Simulation summary

## BaSnI (R-3m, #166)
r2SCAN+rVV10 results
cell volume V (hexagonal axes, Z = 6): 760.9 Å³
volume per atom: 42.27 Å³

## AsSO (I4/mmm, #139)
LDA results
conventional cell volume: 174.7 Å³
number of formula units Z: 4